Ni4MgB (space group P6/mmm) by r²SCAN → field gradient Vzz (B) -0.87 ×10²¹ V/m², field gradient's asymmetry (B) 0.00, quadrupole coupling size (B) 0.852 MHz, highest NQR line (B) 0.426 MHz
RuAgCs2Cl6 (space group Fm-3m) by r²SCAN+rVV10 → field gradient Vzz (Ru) 17.6 ×10²¹ V/m², field gradient's asymmetry (Ru) 0.00, quadrupole coupling size (Ru) 195 MHz, highest NQR line (Ru) 58.6 MHz, field gradient Vzz (Cl) 18.4 ×10²¹ V/m², field gradient's asymmetry (Cl) 0.14
USrTl2S4 (space group P2/m) by r²SCAN+rVV10 → field gradient Vzz (Sr) 3.68 ×10²¹ V/m², field gradient's asymmetry (Sr) 0.72, quadrupole coupling size (Sr) 27.1 MHz, highest NQR line (Sr) 4.32 MHz
FeNi4S4 (space group I-42m) by r²SCAN → field gradient Vzz (Fe) 0.50 ×10²¹ V/m², field gradient's asymmetry (Fe) 0.00, field gradient Vzz (S) 2.07 ×10²¹ V/m², field gradient's asymmetry (S) 0.10, quadrupole coupling size (S) 3.47 MHz, highest NQR line (S) 1.74 MHz
Sc6PdP2S3 (space group C2/m) by r²SCAN → field gradient Vzz (P) -0.27 ×10²¹ V/m², field gradient's asymmetry (P) 0.95
V5Si3N (space group P63/mcm) by r²SCAN → field gradient Vzz (Si) -4.16 ×10²¹ V/m², field gradient's asymmetry (Si) 0.98, field gradient Vzz (N) -1.11 ×10²¹ V/m², field gradient's asymmetry (N) 0.00, quadrupole coupling size (N) 0.547 MHz, highest NQR line (N) 0.411 MHz
CuPdScY (space group Amm2) by r²SCAN → field gradient Vzz (Y) 1.43 ×10²¹ V/m², field gradient's asymmetry (Y) 0.06, field gradient Vzz (Sc) 1.27 ×10²¹ V/m², field gradient's asymmetry (Sc) 0.58, quadrupole coupling size (Sc) 6.73 MHz, highest NQR line (Sc) 1.39 MHz
Zn3Ir3Mg2 (space group Amm2) by r²SCAN → field gradient Vzz (Mg) -2.56 ×10²¹ V/m², field gradient's asymmetry (Mg) 0.40, quadrupole coupling size (Mg) 12.3 MHz, highest NQR line (Mg) 3.59 MHz
Ga9Co3Lu2 (space group Cmcm) by r²SCAN → field gradient Vzz (Lu) 0.66 ×10²¹ V/m², field gradient's asymmetry (Lu) 0.09, quadrupole coupling size (Lu) 55.6 MHz, highest NQR line (Lu) 11.9 MHz
Ir2Co (space group Pnma) by r²SCAN → field gradient Vzz (Co) -2.37 ×10²¹ V/m², field gradient's asymmetry (Co) 0.73, quadrupole coupling size (Co) 24.1 MHz, highest NQR line (Co) 4.87 MHz
AgCrY2C (space group P4/mmm) by r²SCAN → field gradient Vzz (Y) -14.8 ×10²¹ V/m², field gradient's asymmetry (Y) 0.26, field gradient Vzz (Cr) -16.4 ×10²¹ V/m², field gradient's asymmetry (Cr) 0.00, quadrupole coupling size (Cr) 59.6 MHz, highest NQR line (Cr) 29.8 MHz
MnLi2S2 (space group Ibam) by r²SCAN → field gradient Vzz (Li) 0.137 ×10²¹ V/m², field gradient's asymmetry (Li) 1, quadrupole coupling size (Li) 0.133 MHz, highest NQR line (Li) 0.077 MHz, field gradient Vzz (Mn) 4.12 ×10²¹ V/m², field gradient's asymmetry (Mn) 0.17
Sc3AuC (space group Imma) by r²SCAN → field gradient Vzz (C) -0.20 ×10²¹ V/m², field gradient's asymmetry (C) 0.37
Bi2Pd6Ca (space group P-3m1) by r²SCAN → field gradient Vzz (Ca) -1.31 ×10²¹ V/m², field gradient's asymmetry (Ca) 0.00, quadrupole coupling size (Ca) 1.29 MHz, highest NQR line (Ca) 0.277 MHz, field gradient Vzz (Bi) 5.89 ×10²¹ V/m², field gradient's asymmetry (Bi) 0.00
Rh4LaO8 (space group R-3m) by r²SCAN → field gradient Vzz (La) -12.2 ×10²¹ V/m², field gradient's asymmetry (La) 0.00, quadrupole coupling size (La) 60.8 MHz, highest NQR line (La) 13.0 MHz
In2RhMg2 (space group I41/amd) by r²SCAN → field gradient Vzz (Mg) 1.64 ×10²¹ V/m², field gradient's asymmetry (Mg) 0.94, quadrupole coupling size (Mg) 7.91 MHz, highest NQR line (Mg) 2.11 MHz, field gradient Vzz (Rh) 2.56 ×10²¹ V/m², field gradient's asymmetry (Rh) 0.00
CrFr2S2 (space group Ibam) by r²SCAN+rVV10 → field gradient Vzz (S) -2.67 ×10²¹ V/m², field gradient's asymmetry (S) 0.60, quadrupole coupling size (S) 4.48 MHz, highest NQR line (S) 2.37 MHz
Hf3NiRhPdAl3 (space group P-6) by r²SCAN → field gradient Vzz (Hf) 10.7 ×10²¹ V/m², field gradient's asymmetry (Hf) 0.12, quadrupole coupling size (Hf) 874 MHz, highest NQR line (Hf) 187 MHz, field gradient Vzz (Ni) 3.70 ×10²¹ V/m², field gradient's asymmetry (Ni) 0.00
In2NbTi3N2 (space group P3m1) by r²SCAN → field gradient Vzz (Nb) 3.65 ×10²¹ V/m², field gradient's asymmetry (Nb) 0.00, quadrupole coupling size (Nb) 28.3 MHz, highest NQR line (Nb) 4.71 MHz
Bi2Pd3S2 (space group I213) by r²SCAN → field gradient Vzz (Bi) 35.0 ×10²¹ V/m², field gradient's asymmetry (Bi) 0.00, quadrupole coupling size (Bi) 357 MHz, highest NQR line (Bi) 59.5 MHz, field gradient Vzz (S) -0.55 ×10²¹ V/m², field gradient's asymmetry (S) 0.00
WGdO4Cl (space group C2/m) by r²SCAN → field gradient Vzz (Cl) 3.59 ×10²¹ V/m², field gradient's asymmetry (Cl) 0.47, quadrupole coupling size (Cl) 7.09 MHz, highest NQR line (Cl) 3.68 MHz
OsTl2Br2Cl4 (space group C2/m) by r²SCAN+rVV10 → field gradient Vzz (Tl) 3.88 ×10²¹ V/m², field gradient's asymmetry (Tl) 0.69, field gradient Vzz (Br) 32.7 ×10²¹ V/m², field gradient's asymmetry (Br) 0.23, quadrupole coupling size (Br) 244 MHz, highest NQR line (Br) 123 MHz
Sn2GaAg (space group P4/mmm) by r²SCAN → field gradient Vzz (Ag) -0.56 ×10²¹ V/m², field gradient's asymmetry (Ag) 0.00, field gradient Vzz (Ga) -0.96 ×10²¹ V/m², field gradient's asymmetry (Ga) 0.00, quadrupole coupling size (Ga) 3.96 MHz, highest NQR line (Ga) 1.98 MHz
Ti2Ce2SiO9 (space group C2/m) by r²SCAN+U → field gradient Vzz (Si) -2.62 ×10²¹ V/m², field gradient's asymmetry (Si) 0.12
V3Fe2ZnO11 (space group P-1) by r²SCAN+U → field gradient Vzz (Zn) -7.35 ×10²¹ V/m², field gradient's asymmetry (Zn) 0.92, quadrupole coupling size (Zn) 21.7 MHz, highest NQR line (Zn) 5.81 MHz
Cs2NaTi3F12 (space group R-3m) by r²SCAN+U → field gradient Vzz (Cs) 0.23 ×10²¹ V/m², field gradient's asymmetry (Cs) 0.00, quadrupole coupling size (Cs) 0.019 MHz, highest NQR line (Cs) 0.004 MHz, field gradient Vzz (Na) 0.77 ×10²¹ V/m², field gradient's asymmetry (Na) 0.00
Ga3Pt12Ni (space group P4/mmm) by r²SCAN → field gradient Vzz (Ni) 6.66 ×10²¹ V/m², field gradient's asymmetry (Ni) 0.00, quadrupole coupling size (Ni) 26.1 MHz, highest NQR line (Ni) 13.0 MHz
BiPd4Ca2Sb3 (space group P-4m2) by r²SCAN → field gradient Vzz (Ca) 0.65 ×10²¹ V/m², field gradient's asymmetry (Ca) 0.07, quadrupole coupling size (Ca) 0.639 MHz, highest NQR line (Ca) 0.137 MHz, field gradient Vzz (Bi) -47.3 ×10²¹ V/m², field gradient's asymmetry (Bi) 0.00
Nb3AuZn (space group P213) by r²SCAN → field gradient Vzz (Nb) -5.47 ×10²¹ V/m², field gradient's asymmetry (Nb) 0.84, quadrupole coupling size (Nb) 42.4 MHz, highest NQR line (Nb) 6.64 MHz, field gradient Vzz (Zn) -1.86 ×10²¹ V/m², field gradient's asymmetry (Zn) 0.00
C6H14ClGdN10O7 (space group P-1) by r²SCAN+rVV10 → field gradient Vzz (Gd) 12.5 ×10²¹ V/m², field gradient's asymmetry (Gd) 0.64, quadrupole coupling size (Gd) 384 MHz, highest NQR line (Gd) 204 MHz, field gradient Vzz (Cl) -1.49 ×10²¹ V/m², field gradient's asymmetry (Cl) 0.74
Cr6CN3 (space group P1) by r²SCAN → field gradient Vzz (C) 0.79 ×10²¹ V/m², field gradient's asymmetry (C) 0.11
Al2VTa (space group I4/mmm) by r²SCAN → field gradient Vzz (Ta) 12.7 ×10²¹ V/m², field gradient's asymmetry (Ta) 0.00, quadrupole coupling size (Ta) 975 MHz, highest NQR line (Ta) 209 MHz, field gradient Vzz (V) 4.74 ×10²¹ V/m², field gradient's asymmetry (V) 0.00